Computed values

We ran r2SCAN on Sr3CaNb2O9 (space group P21/c, #14) and found that its minimum Nb–O interatomic distance is 1.91 Å, its minimum Ca–O interatomic distance is 2.26 Å and its minimum Sr–O interatomic distance is 2.46 Å.